SbB₂N₃ (P-3m1, #164)
functional: rev-vdW-DF2
conventional cell volume: 147.0 Å³
number of atoms in the cell: 12
volume per atom: 12.25 Å³

Rb₃AuI₂ (I4/mmm, #139)
functional: HISS+SOC
unit cell volume: 589.2 Å³
number of atoms in the cell: 12

Sn2Si2CGe3 (Cm)
functional: PET-OMAD-S (machine-learned potential)
unit cell volume: 340.5 Å³
number of atoms in the cell: 16

Fe₅Ni (Cmmm, #65)
functional: DFT-PBE
volume of the unit cell: 139.5 Å³
number of formula units Z: 2

Mo₃Ag (P2/m, #10)
functional: PET-OMat-S (machine-learned potential)
volume of the unit cell (4 atoms): 64.82 Å³
volume per atom: 16.20 Å³

YCl (R-3m)
functional: rev-vdW-DF2
volume of the conventional unit cell (hexagonal axes): 330.0 Å³
number of formula units Z: 6

cubic perovskite strontium germanate
functional: BLYP
unit cell volume (5 atoms): 59.20 Å³

CoTe (P63/mmc)
functional: DFT (LDA)
unit-cell volume (Z = 2): 67.16 Å³
volume per atom: 16.79 Å³

W3Ta5 (P2/m)
functional: PET-MAD-S 1.6 (machine-learned potential)
unit cell volume (8 atoms): 137.1 Å³
volume per atom: 17.14 Å³

NaMgVO₄ (Cmcm, #63)
functional: DFT-r2SCAN
cell volume (28 atoms): 332.1 Å³

Ba₃In₂O₅F₂ (I4/mmm, #139)
functional: DFT-r2SCAN
volume of the conventional unit cell (Z = 2): 400.8 Å³

TbCo3Ga2 (P6/mmm)
functional: DFT-r2SCAN
cell volume V (18 atoms): 266.0 Å³

TiMoN (I4₁md, #109)
functional: DFT-r2SCAN
unit cell volume (Z = 4): 143.6 Å³

HgIn₂S₄ (mercury indium sulfide) (I-4, #82)
functional: PET-OMat-S (machine-learned potential)
volume of the conventional unit cell: 380.2 Å³
number of formula units Z: 2
volume per atom: 27.16 Å³

Li₂CaSe₂ (P-3m1, #164)
functional: PBEsol+D3(BJ)
volume of the unit cell (Z = 1): 98.85 Å³

Ti₄Ta₄TeSe₃ (I4mm, #107)
functional: HSE06+D3(BJ)
conventional cell volume: 420.4 Å³
number of formula units Z: 2

Cs₂Zn₂CrTe₄ (C2/m, #12)
functional: r2SCAN+rVV10
unit-cell volume: 598.0 Å³
number of atoms in the cell: 18

Ho₂MgTiO₆ (P2₁/c, #14)
functional: DFT-PBEsol
volume of the conventional unit cell: 220.8 Å³
number of formula units Z: 2

rutile iridium oxide
functional: DFT-PBE
volume of the conventional unit cell (6 atoms): 65.75 Å³

In2GaTe3 (C2/m)
functional: PET-OMat-S (machine-learned potential)
cell volume V (Z = 4): 711.7 Å³
volume per atom: 29.65 Å³

Ba2PdAuP2 (Amm2)
functional: DFT-PBEsol
conventional cell volume: 290.2 Å³
number of formula units Z: 2

CoSiN₂ (P6₃/mmc, #194)
functional: vdW-DF2
conventional cell volume: 83.91 Å³
number of atoms in the cell: 8

NbNi2 (Fd-3m)
functional: DFT-r2SCAN
unit-cell volume: 307.0 Å³
number of formula units Z: 8

BaCaCdP2 (Cmc21)
functional: DFT-HSE06
conventional cell volume (20 atoms): 532.2 Å³
volume per atom: 26.61 Å³

CuCl (copper(I) chloride) (I-4, #82)
functional: r2SCAN+rVV10
unit-cell volume (16 atoms): 313.9 Å³
volume per atom: 19.62 Å³

BaSrTi₂O₆ (BST50) (R3m, #160)
functional: rigid-ion Morse (force field)
remark: doubtful: this method may have relaxed the cell to another structure than the given one
cell volume (hexagonal axes, 30 atoms): 373.9 Å³

NaZn₂GaO₄ (I-42m, #121)
functional: PBEsol+U
volume of the unit cell (Z = 2): 197.4 Å³

InGaP₂ (Pmc2₁, #26)
functional: PBE+D3
unit cell volume: 185.7 Å³
number of formula units Z: 2

half-Heusler lithium zinc arsenide
functional: r2SCAN+rVV10
unit cell volume: 203.5 Å³
number of atoms in the cell: 12

Sn₂SSe (P2₁/m, #11)
functional: DFT-PBEsol
unit cell volume: 196.9 Å³
number of formula units Z: 2

ScYAl₂O₆ (Imm2, #44)
functional: DFT-PBE
unit-cell volume (20 atoms): 201.7 Å³

CuTi8O10(O2)(SO4)7 (P1)
functional: DFT-r2SCAN
conventional cell volume (112 atoms): 1467 Å³